DFT results

FrSr2Ta3O10 (space group P4/mmm) by r²SCAN → calculated band gap 2.52 eV
tetragonal Al2InN3 (space group I-4m2, no. 119), [110] axis strained uniaxially by +3% by DD-r2SCANH → calculated band gap 3.32 eV
triclinic C8H9NOS (space group P-1, no. 2) by GW (G₀W₀@r2SCAN) → calculated band gap 5.99 eV
monoclinic Nb2O5 (space group C2/m, no. 12), shear strain of +4.5% between the [001] and [010] directions by DD-r2SCANH → calculated band gap 5.08 eV [observed: unstrained Nb2O5 (amorphous): band gap 3.4 eV]
rhombohedral MnCo4AgTe7Se (space group R3m, no. 160) by PBEsol+DMFT → calculated band gap 0.00 eV
tetragonal CaKP (space group P4/nmm, no. 129) by DD-RSH-CAM → calculated band gap 2.66 eV
triclinic Zr4S2TeSe5 (space group P1, no. 1) by HSE06+D3(BJ) → calculated band gap 0.71 eV
Rb2YScS4 (space group P-3m1) by HISS → calculated band gap 3.54 eV
Ba24CrSn7O40 (space group I-4) by HSE → calculated band gap 3.13 eV
C7H6P2 (space group P21) by GLLB-SC → calculated band gap 3.60 eV
orthorhombic Cs2H2FI3 (space group Fmm2, no. 42) by ωB97X → calculated band gap 8.15 eV
Mg4Au5Bi (space group P4/mmm) by r²SCAN → calculated band gap 0.00 eV
rhombohedral TeS2 (space group R-3m, no. 166), (0001) plane strained biaxially by -2% by DD-PBE0 (remark: doubtful: the step to a band edge, which was taken from another method's bands, may not hold here) → calculated band gap 0.77 eV
C6H16AuBF4N4 (space group C2/c) by r2SCAN+rVV10 → calculated band gap 2.24 eV
rhombohedral Bi2SnPo4 (space group R-3m, no. 166) by r2SCAN+rVV10 → calculated band gap 0.00 eV
monoclinic CaSb2F8 (space group C2, no. 5) by HSE → calculated band gap 6.06 eV